Computed values

Compound  Space group  Method  Remark  Result
Mg<sub>7</sub>Ni<sub>2</sub>Cu<sub>2</sub>  C2/m  DFT (r2SCAN)  -  cell volume (Z = 2) 363.9 Å³; volume per atom 16.54 Å³
LaGeSn  I-4m2  DFT (PBE)  -  cell volume (Z = 4) 333.3 Å³; volume per atom 27.77 Å³
Bi<sub>2</sub>Pd  Fm-3m  PET-OMAD-S (machine-learned potential)  -  cell volume 309.8 Å³; number of formula units Z 4
CaSnN2  P4/nmm  PET-MAD-S 1.6 (machine-learned potential)  -  cell volume (Z = 2) 125.3 Å³
V<sub>8</sub>Al<sub>2</sub>C<sub>3</sub>N<sub>3</sub>  P3m1  PET-OMat-S (machine-learned potential)  -  cell volume (Z = 1) 166.7 Å³
Pd<sub>3</sub>Te<sub>2</sub>  P2<sub>1</sub>/m  DFT (r2SCAN)  -  cell volume (Z = 2) 215.0 Å³
Zn<sub>3</sub>SO<sub>2</sub>  Cmc2<sub>1</sub>  PET-OMat-S (machine-learned potential)  -  cell volume 350.2 Å³; number of formula units Z 4
ScNi<sub>2</sub>P<sub>2</sub>  I4/mmm  DFT (PBEsol)  -  cell volume (Z = 2) 127.1 Å³; volume per atom 12.71 Å³
Cs<sub>2</sub>Na<sub>2</sub>SeTe  P4mm  PET-MAD-S 1.6 (machine-learned potential)  -  cell volume 219.9 Å³; number of atoms in the cell 6
Cs4Si3S3  Fmm2  DFT (r2SCAN)  -  cell volume (40 atoms) 1433 Å³; volume per atom 35.82 Å³
Ca<sub>2</sub>CdAs<sub>2</sub>  Cm  DFT (r2SCAN)  -  cell volume (50 atoms) 1252 Å³
Co<sub>6</sub>HfZr<sub>2</sub>Si<sub>6</sub>  Fmmm  r²SCAN+rVV10  -  cell volume 787.5 Å³; number of formula units Z 4
InYAl<sub>2</sub>N<sub>4</sub>  Pmm2  PET-OMAD-S (machine-learned potential)  -  cell volume (8 atoms) 101.5 Å³; volume per atom 12.69 Å³
CaCu<sub>2</sub>O<sub>2</sub>  I4<sub>1</sub>/amd  DFT (r2SCAN)  -  cell volume (20 atoms) 262.2 Å³; volume per atom 13.11 Å³
Cd<sub>4</sub>BeSe<sub>5</sub>  I-4  r²SCAN+rVV10  -  cell volume 512.0 Å³; number of atoms in the cell 20
TiF<sub>2</sub>  Fm-3m  DFT (PBE)  -  cell volume (Z = 4) 139.9 Å³
La4Ni3PtSi4  C2  DFT (PBEsol)  -  cell volume 484.7 Å³; number of atoms in the cell 24
Zn3Hg2Se2Te3  Imm2  DFT (r2SCAN)  -  cell volume 572.3 Å³; number of atoms in the cell 20
TiAs  P6<sub>3</sub>/mmc  DFT (r2SCAN)  -  cell volume (12 atoms) 207.8 Å³; volume per atom 17.32 Å³
Li<sub>2</sub>AgAl<sub>3</sub>O<sub>6</sub>  C2/m  DFT (PBE)  -  cell volume (24 atoms) 227.5 Å³
A15 Zr<sub>3</sub>Au  -  rMS-RPBEl  -  cell volume (8 atoms) 166.6 Å³; volume per atom 20.82 Å³
Pt<sub>2</sub>NiAgCo<sub>8</sub>  P2/m  DFT (r2SCAN)  -  cell volume 147.4 Å³; number of atoms in the cell 12; volume per atom 12.28 Å³
MgZn<sub>4</sub>Se<sub>4</sub>Te  Imm2  DFT (r2SCAN)  -  cell volume 490.7 Å³; number of formula units Z 2; volume per atom 24.53 Å³
Ca6SnSiO2  Fm-3m  AM05  -  cell volume (40 atoms) 849.7 Å³; volume per atom 21.24 Å³
UCoP<sub>2</sub>  P4/nmm  SevenNet-0 (machine-learned potential)  -  cell volume 126.1 Å³; number of formula units Z 2
MnCoPd  I4mm  DFT (PBEsol)  -  cell volume 75.04 Å³; number of atoms in the cell 6
C4H6N4O4  R-3  MACE-MPA-0+D3(BJ) (machine-learned potential)  doubtful: it relaxed to a cell whose proportions differ from the given one's by over 8%  cell volume (hexagonal axes, Z = 18) 3247 Å³; volume per atom 10.02 Å³
LaAl  Cmcm  PET-OMAD-S (machine-learned potential)  -  cell volume 406.8 Å³; number of formula units Z 8; volume per atom 25.42 Å³
Y<sub>2</sub>SbO<sub>2</sub>  Fmmm  DFT (PBEsol)  doubtful: it relaxed to a cell whose proportions differ from the given one's by over 8%  cell volume 381.0 Å³; number of atoms in the cell 20; volume per atom 19.05 Å³
Cs<sub>4</sub>NaPbNS<sub>3</sub>  P-1  DFT (r2SCAN)  -  cell volume (20 atoms) 739.2 Å³; volume per atom 36.96 Å³
CdZn<sub>4</sub>S<sub>5</sub>  Imm2  r²SCAN+D4  -  cell volume 407.5 Å³; number of formula units Z 2
CoCuAl2  P4/mmm  DFT (PBEsol)  -  cell volume 48.22 Å³; number of formula units Z 1